compound	symmetry	system	functional	result
Mg<sub>3</sub>Zr<sub>2</sub>	R-3m, rhombohedral	-	DFT-r2SCAN	incompressibility 58 GPa
W	Im-3m	-0.5% uniaxial strain along [111]	TM	ρλ perpendicular to the c-axis 8.922 10⁻¹⁶ Ω m²; ρλ along the c-axis 8.971 10⁻¹⁶ Ω m²; energy difference ΔE with respect to the unstrained lattice 0.396 meV/atom; uniaxial stress (tension positive) -1.755 GPa
B2 PrMg(110)/cubic magnesium germanide (111) interface	-	-	r²SCAN+rVV10	shortest distance across the interface 2.90 Å; interface dipole (ID) 0.55 eV
LaCo<sub>2</sub>Ga<sub>2</sub>B	P4/mmm, tetragonal	-	DFT-r2SCAN	volume per atom 15.1 Å^3/atom
AlCrW<sub>2</sub>O<sub>8</sub>	P2/c, monoclinic	-	r²SCAN+U shifted to the HSE06 gap	refractive index at 589 nm for light polarized at 47° to a 2.38; n (λ = 589 nm, E at 38° to b) 2.46; 589 nm refractive index for polarization 16° off the c-axis 2.69
Ta<sub>5</sub>Nb<sub>6</sub>Pd	Immm, orthorhombic	-	DFT-r2SCAN	average net Bader charge per Ta atom -0.07 e; average net Bader charge per Nb atom 0.27 e; average net Bader charge per Pd atom -1.29 e
Ta<sub>5</sub>Nb<sub>4</sub>Pd	P4/mmm, tetragonal	-	rMS-RPBEl	DOS within ~0.4 eV of E<sub>F</sub> 1.114 states/eV per atom
pyrite-type palladium diantimonide (100)/tetragonal magnesium fluoride (100) interface	-	-	r²SCAN+rVV10	shortest distance across the interface 2.81 Å; interface dipole (ID) -0.62 eV